trigonal InSnS3 (space group P-31m), bands: hse06, direction: fastest, kelvin: 300, field: 100, length: 50, deformation: 1.85 | ensemble Monte Carlo (on r²SCAN's valleys corrected by HSE06, with an input set by hand) (remark: with an input chosen by hand, with the atoms held under strain) | maximum drift velocity of electrons: 1.531 10⁷ cm/s | field at which electrons reach 90% of their maximum velocity: 40 kV/cm | field at the electrons' peak velocity: 55 kV/cm | fall of the electrons' velocity between the field of its maximum and twice that field: 30 % | drift velocity of electrons at 100 kV/cm: 1.16 10⁷ cm/s | mean energy of electrons at 100 kV/cm: 0.523 eV
tetragonal CuMgCdInTe4 (space group I-4), bands: hse06, direction: fastest, kelvin: 300, field: 100, length: 50 | ensemble Monte Carlo (on r²SCAN's valleys corrected by HSE06) | maximum drift velocity of electrons: 1.19 10⁷ cm/s | field at which electrons reach 90% of their maximum velocity: 10 kV/cm | field at the electrons' peak velocity: 14 kV/cm | fall of the electrons' velocity between the field of its maximum and twice that field: 23 % | drift velocity of electrons at 100 kV/cm: 0.55 10⁷ cm/s | mean energy of electrons at 100 kV/cm: 0.500 eV